Simulation summary

1. B2 Ca3 Ni6 Ru1 (space group R3̄m, #166): r2SCAN meta-GGA unit cell volume (hexagonal axes, Z = 3) 485.6 Å³